At the DFT-r2SCAN level, As1 Cs12 F33 Zr6 (P1) shows an εs of 10. According to DFT-PBEsol, pyrite-type CdS2 (Pa-3) has an εs of 14. At the r2SCAN+rVV10 level, Ba2 Se4 Zr1 (I4/mmm) shows an εs of 49. According to DFT-r2SCAN, lanthanum orthoarsenate (LaAsO4) (I41/amd) (at 16 GPa) has an εs of 9. According to DFT-PBEsol, indium sesquioxide (In2O3) (P-3m1) (remark: doubtful) has an εs of 39. At the r2SCAN+rVV10 level, B2 K2 O6 Sn1 (R-3m) shows an εs of 7. According to DFT-PBEsol, NaLiCoAlO4 (Cm) (remark: doubtful) has an εs of 13. According to DFT-PBE, ordered CdS0.5Se0.5 (P3m1) (remark: doubtful) has an εs of 11.